formula & symmetry & method & elastic constant C$_{44}$ [GPa] & elastic constant C$_{55}$ [GPa] & elastic constant C$_{66}$ [GPa] \\
\hline
Au$_2$HfPd$_3$ & Cmmm & r2SCAN meta-GGA & 80.0 & 92.0 & 71.2 \\